Calculations on metallic lead (Im-3m) with DFT (r2SCAN) yield a volume-specific absorption cross-section σ_abs/V of a small sphere in H₂O (400–700 nm) of 11 μm²/μm³ and a volume-specific absorption cross-section σ_abs/V of a small sphere in H₂O (700–1350 nm) of 1.8 μm²/μm³.

Calculations on Mg at the Cu position (Mg_Cu) in Dy3CuGeSe7 (P63) with r2SCAN with HSE06 band edges (remark: 4f levels left out) yield a (+/0) level relative to the valence band maximum of 2.01 eV and a (+/0) level's depth below the conduction band minimum of 0.02 eV.

Calculations on GdLu3S6 (P21/m) with DFT (r2SCAN) yield a stiffness coefficient c11 of 133 GPa, a stiffness coefficient c12 of 37.1 GPa, a stiffness coefficient c13 of 59.7 GPa, a stiffness coefficient c22 of 143 GPa, a stiffness coefficient c23 of 51.6 GPa and a stiffness coefficient c33 of 148 GPa.

Calculations on gallium(III) antimonide (I-4m2) with rev-vdW-DF2 yield an atomic volume of 24.8 Å³/atom.

Calculations on the (001) face of gallium(II) oxide (P41212) (11.2 Å film) with DFT (r2SCAN) yield a surface energy γ of 1.76 J/m².

Calculations on ScHf5Co6 (Cmmm) with DFT (r2SCAN) yield a Sc-site μ_spin magnitude (incl. SOC) of 0.23 μ_B, a Hf-site μ_spin magnitude (incl. SOC) of 0.20 μ_B, a Co-site μ_spin magnitude (incl. SOC) of 1.38 μ_B and a net spin moment μS from a spin-orbit calculation of 5.14 μB per formula unit.

With DFT (r2SCAN), we obtain for Sc2MgZr (P4mm) a largest local spin moment inside an integration sphere of 0.51 μ_B.

Calculations on a disordered solid solution of CdO0.023Se0.977 (P63mc) with r2SCAN+rVV10 yield a formation energy of -0.73 eV/atom.

With r2SCAN+U, we obtain for BaCuFeF7 (C2) a hull distance of 0.0 meV atom⁻¹ and a D_calc of 4.93 g cm⁻³.

Calculations on HgCd2BeTe4 (Pmm2) with r2SCAN+rVV10 yield a bulk modulus of 46 GPa.

Calculations on Sr11In7 (Fm-3m) with DFT (r2SCAN) yield a D(EF) of 0.36 per eV per atom.

With r2SCAN+rVV10, we obtain for Tl5PuTe4 (C2/m) a Pu-site μ_spin magnitude (incl. SOC) of 4.79 μ_B.